[PBEsol+DMFT] Cr3GaN (space group Cmcm): Sommerfeld constant = 24.330 mJ/(mol K²)
[PBEsol+DMFT] C15 ZrFe2 (space group Fd-3m): Sommerfeld constant = 27.153 mJ/(mol K²)
[PBEsol+DMFT] Ta₂Rh₂In, (001) slab, approximately 8 Å thick, indexed in the unit cell of the ordered structure: Sommerfeld constant = 11.570 mJ/(mol K²)
[PBEsol+DMFT] Zr₈Rh (space group I4/mmm): Sommerfeld constant = 32.004 mJ/(mol K²)
[PBEsol+DMFT] Co₃Ir₂Si₅ (space group C2/m), ε_[100] = +0.8%, uniaxial: Sommerfeld constant = 16.56 mJ/(mol K²)
[PBEsol+DMFT] FeSi-type chromium monosilicide (CrSi): Sommerfeld constant = 9.148 mJ/(mol K²)
[PBEsol+DMFT] hexagonal vanadium diboride (VB2): Sommerfeld constant = 3.378 mJ/(mol K²) [measured: Sommerfeld coefficient 4.74 mJ/(mol K²)]
[PBEsol+DMFT] HfFeNiSi₂ (space group I4̄m2): Sommerfeld constant = 10.410 mJ/(mol K²)
[PBEsol+DMFT] Ti4SiN2 (space group Cmcm): Sommerfeld constant = 10.647 mJ/(mol K²)
[PBEsol+DMFT] RuRhCo₆ (space group Pmm2), under biaxial strain of -1% in the (001) plane: Sommerfeld constant = 94.88 mJ/(mol K²)
[PBEsol+DMFT] GdPdAl (space group Pnma): Sommerfeld constant = 3.606 mJ/(mol K²)
[PBEsol+DMFT] NbPt₂SSe₅ (space group P3m1), under 3 GPa: Sommerfeld constant = 8.802 mJ/(mol K²)
[PBEsol+DMFT] CaCuCl₄ (space group I4/mcm): Sommerfeld constant = 9.384 mJ/(mol K²)
[PBEsol+DMFT] MoSn₂S₆ (space group P3̄1m): Sommerfeld constant = 6.912 mJ/(mol K²)
[PBEsol+DMFT] Hf₃Mn₂Pd (space group P4/mmm), under biaxial strain of +2% in the (110) plane: Sommerfeld constant = 12.924 mJ/(mol K²)
[PBEsol+DMFT] TiNi₈ (space group I4/mmm): Sommerfeld constant = 65.034 mJ/(mol K²)
[PBEsol+DMFT] Fe3CoS4 (space group I-42m): Sommerfeld constant = 9.104 mJ/(mol K²)
[PBEsol+DMFT] hexagonal titanium diboride (TiB2): Sommerfeld constant = 1.143 mJ/(mol K²) [measured: Sommerfeld coefficient 1.401 mJ/(mol K²)]
[PBEsol+DMFT] Zr3Fe2Rh, (110) film, about 9 Å thick ({110} on the underlying cubic axes), with Ru for the outermost Fe: Sommerfeld constant = 12.108 mJ/(mol K²)
[PBEsol+DMFT] CuNiO2 (space group R-3m), on the lattice of CuFeO2 (remark: doubtful: a control may not isolate what it is meant to, or may not be quite as described): Sommerfeld constant = 38.648 mJ/(mol K²)
[PBEsol+DMFT] Cu₂BiO₄ (space group I4₁/a): Sommerfeld constant = 20.195 mJ/(mol K²)
[PBEsol+DMFT] CoNiAl5 (space group Cm): Sommerfeld constant = 13.125 mJ/(mol K²)
[PBEsol+DMFT] IrRhNiAg (space group Cmm2): Sommerfeld constant = 23.984 mJ/(mol K²)
[PBEsol+DMFT] FeCo₂Al₃ (space group P4/mmm), (101) surface, 5.4 Å slab: Sommerfeld constant = 90.84 mJ/(mol K²)
[PBEsol+DMFT] tetragonal spinel ZnV₂O₄, under 6 GPa: Sommerfeld constant = 24.031 mJ/(mol K²)
[PBEsol+DMFT] Ti2As (space group I4/mmm): Sommerfeld constant = 6.207 mJ/(mol K²)
[PBEsol+DMFT] Co2Ge, (100) film, about 7 Å thick, with Pt for the outermost Co: Sommerfeld constant = 27.234 mJ/(mol K²)
[PBEsol+DMFT] SrMnP (space group P4/nmm), under 3 GPa: Sommerfeld constant = 28.575 mJ/(mol K²)
[PBEsol+DMFT] ordered Y₂Co₂In₀.₅Ga₀.₅ (space group C2/m): Sommerfeld constant = 15.555 mJ/(mol K²)
[PBEsol+DMFT] CoCu₃Al₄ (space group P4/mmm): Sommerfeld constant = 8.592 mJ/(mol K²)
[PBEsol+DMFT] L12 Fe₃Ge: Sommerfeld constant = 110.56 mJ/(mol K²)
[PBEsol+DMFT] ZrCoNiIn (space group F4̄3m): Sommerfeld constant = 21.204 mJ/(mol K²)